Computed values

Formula	Symmetry	Functional	Reflectance at a wavelength of 450 nm [%]	Reflectance at a wavelength of 550 nm [%]	Reflectance at a wavelength of 633 nm [%]	Reflectance at a wavelength of 650 nm [%]
Zn2Rh2LaB	P4/mmm	DFT (r2SCAN)	47	48	47	46